Task: estimate the Stillinger-Weber (force field) result for Cd4ZnSTeSe3 (space group C2, No. 5) (uniaxially strained by +0.8% along [010]).
Answer: volume 27.3 Å³/atom

Q: What does r2SCAN give for Y3O3Se (space group R-3, No. 148)?
A: The mean Bader basin volume (Y) is 15.2 Å³, the mean Bader basin volume (O) is 15.0 Å³ and the mean Bader basin volume (Se) is 31.4 Å³.

Task: estimate the r2SCAN result for ZrNiRhPt (space group Pmmm, No. 47).
Answer: elastic constant (C11) 338 GPa, elastic constant (C12) 167 GPa, elastic constant (C13) 168 GPa, elastic constant (C22) 315 GPa, elastic constant (C23) 151 GPa and elastic constant (C33) 328 GPa

Task: estimate the MACE-MPA-0 (machine-learned potential) result for Ni2ZrGe2 (space group I4/mmm).
Answer: shear modulus (Hill average) 57.47 GPa, Young's modulus (Hill average) 153.2 GPa, elastic constant C11 200.2 GPa, elastic constant C12 105.0 GPa, elastic constant C13 138.3 GPa and elastic constant C33 238.1 GPa

Q: What does r²SCAN+U give for FeCrF6 (space group R-3, No. 148)?
A: The energy above hull is 3 meV/atom and the density is 3.82 g/cm³.

Q: What does SCAN+rVV10 give for CsRbAuSb (space group P21/m, No. 11) (in the CsRbAgSb lattice)?
A: The calculated band gap is 1.11 eV.

Task: estimate the r²SCAN with hybrid band edges result for a GaN channel with an amorphous Sr0.7Si0.3O1.3 dielectric (remark: a learned potential made the glass; this method failed a lab check: barrier for electrons).
Answer: electron barrier 1.97 eV

Task: estimate the r²SCAN + SOC result for holes in orthorhombic perovskite BaTiO3.
Answer: highest power factor over relaxation time (300 K) 26 ×10¹⁰ W/(m K² s), highest power factor over relaxation time (600 K) 53 ×10¹⁰ W/(m K² s) and highest power factor over relaxation time (900 K) 76 ×10¹⁰ W/(m K² s)

Task: estimate the PBEsol result for the (110) surface of Ag2SnTe3 (space group Cmc21) (13.5 Å film).
Answer: surface energy 0.26 J/m2

Task: estimate the r²SCAN+SOC result for Ti2VAu (space group P42/mmc, No. 131).
Answer: volume 15.5 Å³/atom

Task: estimate the r2SCAN result for Y3Ag2Al7 (space group R-3m, No. 166).
Answer: shear modulus 63 GPa and Young's modulus 153 GPa

Q: What does r2SCAN give for Ti4MnIr (space group P4/mmm, No. 123)?
A: The magnetic moment is 0.00 μB/atom.

Q: What does r²SCAN with HSE06 band edges give for titanium replacing aluminum (TiAl) in kappa-Al2O3 (on the 4a site, fractional coordinates 0.17, 0.03, 0)?
A: The emission width at 300 K (hole capture at charge 0) is 0.80 eV.

Task: estimate the r²SCAN+rVV10 result for ZrMo2SnS8 (space group P2/m, No. 10) (under 4 GPa pressure).
Answer: volume 18.8 Å³/atom

Q: What does r2SCAN give for SrNi2GeN (space group Cmcm, No. 63)?
A: The quadrupole coupling size (Ni) is 6.55 MHz, the highest NQR line (Ni) is 3.39 MHz, the field gradient Vzz (Ge) is 5.77 ×10²¹ V/m², the field gradient's asymmetry (Ge) is 0.01, the quadrupole coupling size (Ge) is 27.3 MHz and the highest NQR line (Ge) is 4.56 MHz.

Task: estimate the r2SCAN result for the GdCd2 (10-10) surface (space group P6/mmm, No. 191) (Cd-terminated, with Gd beneath).
Answer: outer atoms move out from slab middle (Cd) 0.04 Å

Task: estimate the r²SCAN with HSE06 band edges result for a boron monovacancy (VB) in zincblende BP (space group F-43m, No. 216) (in the growth environment that most promotes this defect) (remark: further charges may be stable).
Answer: formation energy with Fermi level at valence band top (charge +1) 3.00 eV, formation energy with Fermi level at valence band top (charge 0) 3.44 eV, formation energy with Fermi level at valence band top (charge -1) 4.46 eV, formation energy with Fermi level at valence band top (charge -2) 6.28 eV and formation energy with Fermi level at valence band top (charge -3) 8.81 eV

Task: estimate the r2SCAN result for Ca2AlGeP (space group P21/m, No. 11).
Answer: energy above hull 36 meV/atom, cohesive energy 3.90 eV/atom and density 2.95 g/cm³

Task: estimate the r²SCAN with HSE06 band edges result for antisite gallium on the nitrogen sublattice (GaN) in ScGa3N4 (space group Cm, No. 8) (at (0.31, 0, 0.3) on Wyckoff site 2a, growth optimized to form this defect) (remark: further charges may be stable).
Answer: formation energy with Fermi level at valence band top (charge -2) 9.62 eV

Task: estimate the r2SCAN result for CaSn5 (space group P6/mmm, No. 191).
Answer: elastic constant (C11) 67.9 GPa, elastic constant (C12) 61.6 GPa, elastic constant (C13) 20.0 GPa, elastic constant (C33) 95.8 GPa and elastic constant (C44) 13.3 GPa

Task: estimate the LDA result for WC-type ZrTe (+2.4% biaxial (10-10) strain at constant perpendicular cell length) (remark: without LO-TO splitting).
Answer: highest zone-center phonon 196 cm-1

Task: estimate the r2SCAN result for Nb6RhPd (space group I4/mmm).
Answer: field gradient Vzz (Rh) -7.67 ×10²¹ V/m², field gradient's asymmetry (Rh) 0.00, field gradient Vzz (Pd) -8.36 ×10²¹ V/m², field gradient's asymmetry (Pd) 0.00, quadrupole coupling size (Pd) 133 MHz and highest NQR line (Pd) 40.0 MHz

Task: estimate the HSE06 result for ZnZr3 (space group P-6m2).
Answer: calculated band gap 0.00 eV

Q: What does r2SCAN give for Sc3NiPt2In3 (space group P-62m, No. 189)?
A: The mean interband ε2 from 800 to 2500 nm is 26.